First-principles data

cubic ScPt₃ (110)/zircon-type CaCrO₄ (101) interface by r²SCAN+rVV10 → shortest distance across 2.12 Å, interface dipole 0.271 eV
tetragonal Zr₅Te₄ (100)/C-type Gd₂O₃ (110) interface by r²SCAN+rVV10 → shortest distance across 2.06 Å, interface dipole 1.94 eV
hexagonal AuSn (0001)/cubic BeS (110) interface by r²SCAN+rVV10 → shortest distance across 2.35 Å, interface dipole -0.71 eV
Fm-3m Pt(100) on P-1 HfZrO4(101) [baddeleyite (-101)] by r²SCAN+rVV10 → shortest distance across 1.97 Å, interface dipole 0.874 eV
tetragonal CoPt (100)/cubic AlAs (110) interface, fit 2 by r²SCAN+rVV10 → shortest distance across 2.39 Å, interface dipole 0.0659 eV
pyrite-type CuS₂ (100)/tetragonal Cu₂ZnGeSe₄ (001) interface by r²SCAN+rVV10 → shortest distance across 2.24 Å, interface dipole 0.35 eV
Fd-3m MgAl2O4(100) on Fm-3m GeTe(100) by r²SCAN+rVV10 → shortest distance across 1.91 Å
cubic TiW (100) [bcc (100)]/hexagonal AlN (10-10) interface by r²SCAN+rVV10 → shortest distance across 2.19 Å, interface dipole 0.55 eV